Calculated properties

According to r2SCAN, hexagonal BeNb₂Zr₃Si₃ in P6₃/mcm, #193 has a volume of 17 Å³ per atom.
According to rev-vdW-DF2, the rhombohedral NbHfCN (112̄0) surface in R3m, #160 (4.7 Å thick film) has a work function of 4.0 eV.
According to r2SCAN+rVV10, orthorhombic ordered Na₀.₅Li₀.₅Cl in Pmc2₁, #26 has a density of 1.74 g/cm³ and a cohesive energy of 3.40 eV/atom.
At the PBEsol level, InGaPAs in R3m shows a formation energy of -0.3 eV per atom.
According to LDA, Ca6As2PI3 in C2/m (remark: doubtful: it includes the strain energy of another functional's geometry) has a formation energy of -1.6 eV per atom.
At the r2SCAN level, orthorhombic TiYB₄ in Immm, #71 shows a density of 4.81 g/cm³, an energy above competing phases of 138 meV/atom, a cohesive energy of 6.33 eV/atom and a states at Fermi level of 0.24 per eV per atom.
According to r2SCAN+U, monoclinic CoLi₃F₆ in C2/m, #12 has a density of 3.09 g/cm³ and an energy above competing phases of 11 meV/atom.
According to r2SCAN, tetragonal NbWGeSi₃ in P4mm, #99 (remark: without LO-TO splitting) has a highest zone-center phonon of 415 cm⁻¹.